DFT results

Ag3Sn with Au on 5 of 18 Ag sites was studied in r²SCAN, where its relative formation volume ΔV_f/V_elements equals -5.25 %, its heat of formation equals -0.0502 eV/atom and its energy above the convex hull of competing phases equals 0.035 eV/atom.
Bi3Se3S in P2_1/m, #11 was studied in r2SCAN+rVV10, where its energy above the convex hull equals 101 meV/atom, its cohesive energy equals 3.01 eV/atom, its total DOS at the Fermi energy equals 0.37 per eV per atom, its γ_band equals 6.16 mJ/(mol K²), its density equals 7.49 g/cm^3 and its formation energy per atom including spin-orbit coupling equals -0.255 eV/atom.
Within r2SCAN, harmonic, at constant volume, Sr3Ga3TaSi2O14 in P321 is found to have a molar heat capacity at constant volume at 298 K (harmonic, r²SCAN) of 416 J/(mol K).
Within PBEsol+DMFT, Fe5B2Si in I4/mcm, #140 (+2.4% strain along [100], no Poisson relaxation) is found to have a γ_el of 107.92 mJ/(mol K²).
Within harmonic phonons (r2SCAN+U, with PBEsol+U's Born charges), Sr7Mn7O20 in P2/m, #10 is found to have a phonon entropy at 298 K calculated with r²SCAN+U of 690 J/(mol K), a phonon heat capacity at 298 K in the harmonic approximation (r2SCAN+U) of 680 J/(mol K), a wavenumber of the softest cell-doubling mode from r²SCAN+U (negative when imaginary) of 48 1/cm, an ω_upper/ω_lower of the lowest-lying phonon gap (r2SCAN+U, 1 if none) of 1, a highest Γ-point phonon frequency without LO-TO splitting (r2SCAN+U) of 726 1/cm and a r2SCAN+U most negative phonon frequency (0 if no imaginary modes) of 0 1/cm.
CrAu7 in Fm-3m, #225 was studied in r²SCAN, where its energy above the convex hull equals 29 meV/atom, its cohesive energy equals 3.45 eV/atom, its total DOS at the Fermi energy equals 0.25 per eV per atom, its γ_band equals 4.72 mJ/(mol K²), its density equals 17.14 g/cm^3 and its formation energy per atom including spin-orbit coupling equals -0.028 eV/atom.
Within r²SCAN, potassium tetrachloropalladate(II) (K2PdCl4) in P4/mmm, #123 is found to have a lowest optical-branch frequency at the BZ center (negative for an imaginary mode) of 87.69 1/cm, an average linear CTE at 300 K of 39.84 10⁻⁶/K, an in-plane (⊥ c) coefficient of linear thermal expansion at 300 K of 31.68 10⁻⁶/K, a CTE ∥ c at 300 K of 56.17 10⁻⁶/K, a Grüneisen parameter at 300 K of 1.360 and an isobaric heat capacity at 300 K of 173.39 J/(mol K).
Ni2Rh3Ir2 in P-1 was studied in r²SCAN, where its energy above the convex hull equals 35 meV/atom, its cohesive energy equals 5.68 eV/atom, its total DOS at the Fermi energy equals 1.29 per eV per atom, its γ_band equals 21.28 mJ/(mol K²), its density equals 14.72 g/cm^3 and its formation energy per atom including spin-orbit coupling equals 0.004 eV/atom.
Within r²SCAN, YPd4Sn6 in I-42m, #121 is found to have an energy above the convex hull of 101 meV/atom, a cohesive energy of 4.09 eV/atom, a total DOS at the Fermi energy of 0.48 per eV per atom, a γ_band of 12.5 mJ/(mol K²), a density of 8.21 g/cm^3 and a formation energy per atom including spin-orbit coupling of -0.442 eV/atom.
Within PBEsol+DMFT, Co2GaGe in Fm-3m (+1.5% biaxial strain in the (001) plane) is found to have a γ_el of 20.244 mJ/(mol K²).
Within r2SCAN+rVV10, KAmSe2 in R-3m is found to have an energy above the convex hull of 0.0 meV/atom, a cohesive energy of 4.01 eV/atom, a total DOS at the Fermi energy of 0.63 per eV per atom, a γ_band of 6.00 mJ/(mol K²), a density of 6.11 g/cm^3 and a formation energy per atom including spin-orbit coupling of -1.809 eV/atom.
YCoZn11 in C2/m, #12 was studied in r²SCAN, where its energy above the convex hull equals 31 meV/atom, its cohesive energy equals 2.12 eV/atom, its total DOS at the Fermi energy equals 0.36 per eV per atom, its γ_band equals 11.0 mJ/(mol K²) and its density equals 7.49 g/cm^3.